DFT results

We ran optB86b-vdW on TaI4Br (C2/m) and found that its lattice energy (E_latt) is 227.9 kJ/mol.